Task: estimate the r²SCAN+rVV10 result for CsY3Te4 (R-3m, rhombohedral).
Answer: volume of the unit cell (hexagonal axes) 805.7 Å³, number of formula units Z 3 and volume per atom 33.57 Å³

Task: estimate the r²SCAN result for KPb3 (Pm-3m, cubic).
Answer: volume of the unit cell (Z = 1) 127.4 Å³

Q: What does LDA give for Sc2HfIr2 (P-3m1)?
A: The volume of the unit cell is 93.87 Å³ and the number of atoms in the cell is 5.

Task: estimate the r²SCAN result for Pd4Cd3Al (I4/mmm, tetragonal).
Answer: volume of the unit cell (Z = 2) 260.4 Å³

Task: estimate the HSEsol result for Rb2SnTe4 (P21/c, monoclinic).
Answer: volume of the unit cell (Z = 4) 1166 Å³

Task: estimate the r²SCAN result for RhPt2Zn (R-3m, rhombohedral).
Answer: volume of the unit cell (hexagonal axes, Z = 3) 174.2 Å³ and volume per atom 14.52 Å³

Task: estimate the r²SCAN result for Be2B2O5 (Cc).
Answer: volume of the unit cell (Z = 4) 250.6 Å³

Q: What does r²SCAN give for YNiBi (Pnma, orthorhombic)?
A: The volume of the unit cell (Z = 4) is 257.0 Å³ and the volume per atom is 21.42 Å³.

Q: What does SCAN+rVV10 give for V6MoFe (P4/mmm)?
A: The volume of the unit cell (Z = 1) is 103.1 Å³ and the volume per atom is 12.89 Å³.

Q: What does AM05 give for cubic CsPbBr3 (Pm-3m)?
A: The volume of the unit cell (5 atoms) is 210.0 Å³.

Q: What does r²SCAN give for NaMnTe2 (P-3m1, trigonal)?
A: The volume of the unit cell is 108.5 Å³ and the number of atoms in the cell is 4.

Task: estimate the rev-vdW-DF2 result for Ag2Al (P-62m, hexagonal).
Answer: volume of the unit cell (Z = 3) 148.7 Å³ and volume per atom 16.52 Å³

Task: estimate the LDA result for Mo2SSe2Te (P3m1).
Answer: volume of the unit cell (6 atoms) 118.5 Å³ and volume per atom 19.74 Å³

Task: estimate the r²SCAN+rVV10 result for LuTe2 (P4/nmm).
Answer: volume of the unit cell (6 atoms) 166.8 Å³

Q: What does r²SCAN give for LiCa3YMg3SeS7 (R3m, rhombohedral)?
A: The volume of the unit cell (hexagonal axes) is 991.2 Å³ and the number of atoms in the cell is 48.

Q: What does PBEsol give for ordered Hf0.5Ti0.5O2 (I-4m2, tetragonal)?
A: The volume of the unit cell is 151.4 Å³ and the number of atoms in the cell is 12.

Q: What does rev-vdW-DF2 give for Mg5Si (P-62m, hexagonal)?
A: The volume of the unit cell (Z = 1) is 130.2 Å³.

Task: estimate the r²SCAN result for SrAg2Zn2 (I4/mmm, tetragonal).
Answer: volume of the unit cell (10 atoms) 219.7 Å³

Q: What does r²SCAN give for AgZn2InSe4 (I-4, tetragonal)?
A: The volume of the unit cell (Z = 2) is 403.0 Å³.

Q: What does PET-OMat-S (machine-learned potential) give for SnZn4S3Se2 (Imm2, orthorhombic)?
A: The volume of the unit cell is 477.6 Å³ and the number of formula units Z is 2.

Task: estimate the PBEsol result for CaMgNi4 (F-43m).
Answer: volume of the unit cell (Z = 4) 329.2 Å³ and volume per atom 13.72 Å³

Task: estimate the r²SCAN+U result for Li3CoMn2O6 (C2, monoclinic).
Answer: volume of the unit cell 213.4 Å³ and number of atoms in the cell 24

Q: What does PET-OMat-S (machine-learned potential) give for PtPdNi2Ge4 (Pm, monoclinic)?
A: The volume of the unit cell is 122.7 Å³ and the number of formula units Z is 1.

Task: estimate the PBEsol result for KRbCu2C4 (P4/mmm, tetragonal).
Answer: volume of the unit cell 372.7 Å³ and number of atoms in the cell 16